Simulation summary

compound	space group	theory	remark	result
Nb$_{3}$W$_{5}$	I$\bar{4}$m2, no. 119	PET-OMAD-S (machine-learned potential)	-	conventional cell volume (Z = 2) 260.8 Å³
α′-gallium(III) sulfide	Cc, no. 9	PBE0	-	conventional cell volume (20 atoms) 444.8 Å³
AlCaGaZn$_{2}$	C2, no. 5	PET-OMat-S (machine-learned potential)	-	conventional cell volume (Z = 2) 194.6 Å³
Li2LaAl4	R-3m	DFT (PBEsol)	-	conventional cell volume (hexagonal axes) 410.8 Å³; number of formula units Z 3; volume per atom 19.56 Å³
Ga$_{3}$Hg$_{4}$In$_{2}$RbS$_{6}$Se$_{6}$	P1, no. 1	r2SCAN meta-GGA	-	conventional cell volume 590.5 Å³; number of atoms in the cell 22
As$_{2}$Ba$_{2}$Zn	Ibam, no. 72	HSE06 hybrid DFT	-	conventional cell volume (Z = 4) 615.4 Å³; volume per atom 30.77 Å³
CdCl$_{6}$CsSc	P312, no. 149	r2SCAN meta-GGA	-	conventional cell volume 303.1 Å³; number of atoms in the cell 9
Cd$_{4}$SnTe$_{5}$	I4/mmm, no. 139	DFT (PBEsol)	-	conventional cell volume 555.9 Å³; number of formula units Z 2
C$_{3}$La$_{2}$V$_{2}$	C2/m, no. 12	r2SCAN meta-GGA	-	conventional cell volume (14 atoms) 223.9 Å³
HfSi	Cmmm	DFT (PBEsol)	-	conventional cell volume 67.80 Å³; number of atoms in the cell 4
YMg2Ag2	P-3m1	r2SCAN meta-GGA	-	conventional cell volume (5 atoms) 115.9 Å³
HfInPd$_{2}$	Cmmm, no. 65	SevenNet-0 (machine-learned potential)	-	conventional cell volume (8 atoms) 148.8 Å³
C40 niobium disilicide	P6$_{2}$22, no. 180	r2SCAN meta-GGA	-	conventional cell volume 130.8 Å³; number of atoms in the cell 9
glaserite-type K$_{3}$LuO$_{8}$V$_{2}$	-	DFT (PBEsol)	-	conventional cell volume 221.7 Å³; number of atoms in the cell 14
CoFe	P$\bar{6}$m2, no. 187	DFT (PBE)	doubtful: a missing or small moment may come from starting with too little spin, or none	conventional cell volume 20.44 Å³; number of atoms in the cell 2
CsIn$_{9}$Rb$_{2}$	I$\bar{4}$m2, no. 119	PET-MAD-S 1.6 (machine-learned potential)	-	conventional cell volume (24 atoms) 828.8 Å³; volume per atom 34.53 Å³
CoTi$_{5}$	R$\bar{3}$m, no. 166	PET-OMat-S (machine-learned potential)	-	conventional cell volume (hexagonal axes) 289.2 Å³; number of formula units Z 3
Hf3Zr6Ti3Fe2Se4	P31m	r2SCAN+rVV10	-	conventional cell volume 327.0 Å³; number of formula units Z 1
C$_{4}$Hf$_{2}$Ti$_{3}$	C2/m, no. 12	r2SCAN meta-GGA	-	conventional cell volume 223.0 Å³; number of formula units Z 2; volume per atom 12.39 Å³
La$_{3}$S$_{3}$Sc$_{2}$Se$_{3}$Y	Cm, no. 8	r2SCAN+SOC	-	conventional cell volume (Z = 2) 562.2 Å³
AlGaN$_{10}$Sc$_{6}$Y$_{2}$	P1, no. 1	DFT (PBEsol)	-	conventional cell volume 229.2 Å³; number of formula units Z 1; volume per atom 11.46 Å³
BaGa$_{3}$Mg	I$\bar{4}$m2, no. 119	HSE06 hybrid DFT	-	conventional cell volume 239.0 Å³; number of formula units Z 2; volume per atom 23.90 Å³
Mo$_{3}$Ta$_{4}$W	Pmmm, no. 47	EAM (force field)	-	conventional cell volume 133.9 Å³; number of formula units Z 1; volume per atom 16.74 Å³
MoS$_{3}$SeW	P3m1, no. 156	rev-vdW-DF2	-	conventional cell volume 225.8 Å³; number of formula units Z 2